Computed values

We ran HSE06 with spin–orbit coupling on holes in YSeS [Immm] and found that its thermopower at room temperature for a doping level of 1e+18 cm⁻³ is 581 μV/K, its thermopower at room temperature for a doping level of 1e+19 cm⁻³ is 384 μV/K, its thermopower at room temperature for a doping level of 1e+20 cm⁻³ is 203 μV/K and its thermopower at room temperature for a doping level of 1e+21 cm⁻³ is 59 μV/K.

When Ti4V2Zn3C3 [C2/c, No. 15] is calculated with DFT (r2SCAN), the atomic volume is 13.0 Å3/atom.